## rocksalt TaC [Fm-3m]
AM05 results
volume of the unit cell: 87.22 Å³
number of formula units Z: 4

## cubic ZnO [F-43m]
DFT-PBE results
volume of the unit cell (Z = 4): 99.31 Å³
volume per atom: 12.41 Å³

## monoclinic C16H12O2 [P21]
r²SCAN+D3(BJ)-ATM results
volume of the unit cell (60 atoms): 580.0 Å³
volume per atom: 9.666 Å³

## MgZnO2 [R-3m]
PET-OMAD-S (machine-learned potential) results
volume of the unit cell (hexagonal axes): 114.5 Å³
number of formula units Z: 3

## tetragonal Al2NbRu3 [P4/mmm]
DFT-PBEsol results
volume of the unit cell: 84.09 Å³
number of atoms in the cell: 6

## orthorhombic Nb3MoRu2 [Cmmm]
HISS results
volume of the unit cell (Z = 2): 188.9 Å³

## HfZrNiGa3 [R3m]
DFT-PBEsol results
volume of the unit cell (hexagonal axes): 281.3 Å³
number of formula units Z: 3

## rhombohedral MgHfI3Cl3 [R3]
r²SCAN+rVV10 results
volume of the unit cell (hexagonal axes, 24 atoms): 780.0 Å³
volume per atom: 32.50 Å³

## orthorhombic NiTh5N4 [Cmcm]
DFT-r2SCAN results
volume of the unit cell: 719.6 Å³
number of atoms in the cell: 40

## MoW3 [Immm]
DFT-HSE06 results
volume of the unit cell (8 atoms): 125.8 Å³

## tetragonal Sc4CF6 [P42/nmc]
DFT-r2SCAN results
volume of the unit cell: 282.9 Å³
number of atoms in the cell: 22

## LiRhCo2C [P4/mmm]
DFT-PBEsol results
volume of the unit cell: 54.12 Å³
number of atoms in the cell: 5